- 6H-SiC(000-1)–ZrCr2 interface: r2SCAN interfacial energy per unit area (γ_int) 0.28 J m⁻²
- Si(111)–ReSi interface, with segregated Al: r2SCAN interfacial energy per unit area (γ_int) 0.75 J m⁻²
- H-terminated diamond(100)–Mg2Cu interface: r2SCAN interfacial energy per unit area (γ_int) 1.16 J m⁻²
- InGaAs2(001)–Bi interface: r2SCAN interfacial energy per unit area (γ_int) 0.58 J m⁻²
- AlGaN2(000-1)–LaIr5 interface: r2SCAN interfacial energy per unit area (γ_int) 0.38 J m⁻²
- 3C-SiC(110)–ScAg4 interface: r2SCAN interfacial energy per unit area (γ_int) 1.85 J m⁻²
- Tb on In2AsP(001): r2SCAN interfacial energy per unit area (γ_int) -3.70 J m⁻²
- H-terminated diamond(110)–Mo2C interface: r2SCAN interfacial energy per unit area (γ_int) 2.31 J m⁻²
- Si(100)–AuGa2 interface: r2SCAN interfacial energy per unit area (γ_int) 0.87 J m⁻²
- ZnO(000-1)–ZrNi2Ga interface: r2SCAN interfacial energy per unit area (γ_int) -2.31 J m⁻²
- Si(110)–Mo3S4 interface: r2SCAN interfacial energy per unit area (γ_int) 0.63 J m⁻²
- Si(111)–ScSi interface, with segregated Pt: r2SCAN interfacial energy per unit area (γ_int) 0.35 J m⁻²
- InP(100)–Zr2Co interface: r2SCAN interfacial energy per unit area (γ_int) -1.39 J m⁻²
- β-Ga2O3(100)–Rh3Se8 interface: r2SCAN interfacial energy per unit area (γ_int) 1.26 J m⁻²
- AlGaN2(000-1)–TiIr interface: r2SCAN interfacial energy per unit area (γ_int) -0.18 J m⁻²
- W on CdSe(0001): r2SCAN interfacial energy per unit area (γ_int) 1.74 J m⁻²
- ZnO(000-1)–CuSe2 interface: r2SCAN interfacial energy per unit area (γ_int) 1.00 J m⁻²
- ZnO(000-1)–VB2 interface: r2SCAN interfacial energy per unit area (γ_int) 0.53 J m⁻²
- AlGaSb2(110)–Cr3Ge interface: r2SCAN interfacial energy per unit area (γ_int) 1.56 J m⁻²
- NiAs on BeTe(001): r2SCAN interfacial energy per unit area (γ_int) 1.06 J m⁻²
- Si(111)–ScPt3 interface: r2SCAN interfacial energy per unit area (γ_int) -0.24 J m⁻²
- 3C-SiC(100)–PtSi interface: r2SCAN interfacial energy per unit area (γ_int) 1.04 J m⁻²
- CdS(0001)–HfN interface: r2SCAN interfacial energy per unit area (γ_int) 0.28 J m⁻²
- GaN(000-1)–Hf2Ga interface: r2SCAN interfacial energy per unit area (γ_int) -2.78 J m⁻²
- PdGe on CdS(10-10): r2SCAN interfacial energy per unit area (γ_int) 0.90 J m⁻²
- Si(110)–RhSi interface, with segregated P: r2SCAN interfacial energy per unit area (γ_int) 0.99 J m⁻²
- MgIn on AlGaN2(000-1): r2SCAN interfacial energy per unit area (γ_int) 0.95 J m⁻²
- Si(111)–Er3Si5 interface, with segregated Pt: r2SCAN interfacial energy per unit area (γ_int) -0.39 J m⁻²
- HfAl3 on 4H-SiC(000-1): r2SCAN interfacial energy per unit area (γ_int) 1.77 J m⁻²
- Hf2Si on Si(110), with segregated Ge: r2SCAN interfacial energy per unit area (γ_int) 1.02 J m⁻²
- ZrSi2 on Ge(001): r2SCAN interfacial energy per unit area (γ_int) 0.72 J m⁻²
- Ga2AsSb(001)–Ru2Si interface: r2SCAN interfacial energy per unit area (γ_int) 0.762 J m⁻²